Simulation summary

compound; symmetry; case; functional; remark; result
bixbyite diindium trioxide; -; Ga–Mo defect pair (Ga_In–Mo_In); DFT-HSE06; -; "E_bind for Fermi level at the host's own trapped hole's level (> 0 is attractive) 0.08 eV; E_bind for E_F = E_v + E_g/2 (> 0 is attractive) 0.21 eV; E_bind for n-type limit, E_F = E_c (> 0 is attractive) 0.01 eV; E_bind for neutral pair from neutral constituents (> 0 is attractive) 0.01 eV"
anatase TiO2; I41/amd; vacancy of Ti next to interstitial H; DFT-HSE06; the host may rearrange around v_Ti(0); E_bind for E_F = E_v + E_g/2 (> 0 is attractive) 1.03 eV
hexagonal lanthanum sesquioxide; P-3m1, No. 164; Ge–H defect pair (Ge_La–H_i); DFT-HSE06; -; "E_bind for Fermi level at the host's own trapped hole's level (> 0 is attractive) 0.70 eV; E_bind for E_F = E_v + E_g/2 (> 0 is attractive) 0.70 eV"
monoclinic zirconium(IV) oxide; P21/c, No. 14; Cl–vacancy defect pair (Cl_O–Va_O); DFT-HSE06; "Cl_O–v_O(+5) may not be converged; the host may rearrange around Cl_O(+3)"; E_bind for Fermi level at the host's own trapped hole's level (> 0 is attractive) -0.17 eV
rutile germanium(IV) oxide; -; F–vacancy defect pair (F_O–Va_Ge); DFT-r2SCAN; "F_O–v_Ge can rearrange into a lower defect; v_Ge(-4) may not be converged; v_Ge can rearrange into a lower defect"; E_bind for (F_O-Va_Ge)^3- from F_O^+ + Va_Ge^4- (> 0 is attractive) 2.69 eV
diamond cubic Si; Fd-3m; vacancy of Si next to interstitial Li; DFT-HSE06; "the atom fills the vacancy; the host may rearrange around v_Si(-2)"; "E_bind for (Va_Si-Li_i)^- from Va_Si^2- + Li_i^+ (> 0 is attractive) 1.33 eV; E_bind for (Va_Si-Li_i)^2- from Va_Si^2- + Li_i^+ + e⁻ (> 0 is attractive) 1.51 eV"
β-trisilicon tetranitride; P63/m, No. 176; O–H defect pair (O_N–H_i); DFT-HSE06; "the host may rearrange around O_N–H_i(-4); some electrons of O_N–H_i(-4) may be the host's own; O_N–H_i(-4) may not be converged; the host may rearrange around O_N(-3); some electrons of O_N(-3) may be the host's own"; E_bind for n-type limit, E_F = E_c (> 0 is attractive) -0.63 eV
rutile SnO2; P42/mnm; In on Sn's site next to a vacancy of O; DFT-r2SCAN; -; E_bind for (In_Sn-Va_O)^+ from In_Sn^- + Va_O^2+ (> 0 is attractive) 1.24 eV